PET-OMat-S+D3(BJ) (machine-learned potential) gives 1T-hafnium diselenide [P3̄m1] a cell volume of 72.82 Å³ and a number of formula units Z of 1.
r2SCAN predicts that inverse Heusler Fe₂CoAl has a volume of the unit cell of 186.6 Å³ and a number of formula units Z of 4.
PET-OMAD-S+D3(BJ) (machine-learned potential) predicts that orthorhombic CdMg₃S₄ [Amm2] has a unit-cell volume of 372.7 Å³, a number of formula units Z of 2 and a volume per atom of 23.29 Å³.
r²SCAN+rVV10 predicts that monoclinic Tl₃PaV₂Se₆ [C2/m] has a cell volume of 606.0 Å³, a number of atoms in the cell of 24 and a volume per atom of 25.25 Å³.